| formula | symmetry | method | result |
|---|---|---|---|
| SnOS | P4/nmm, #129 | GGA-PBE | cell volume V (6 atoms) 101.1 Å³ |
| SrSnS2 | R-3m, #166 | AM05 | unit cell volume (hexagonal axes, 12 atoms) 310.7 Å³; volume per atom 25.89 Å³ |